Calculated properties

r²SCAN gives Lu2ScO2 [I4/mmm] (on the lattice of Lu2BiO2) a Poisson's ratio ν_H in the Hill approximation of 0.276, a longitudinal wave speed c_L in a polycrystal of 3.212 km/s, an aggregate shear-wave velocity V_S of 1.788 km/s and a Debye temperature from elastic constants of 222.1 K.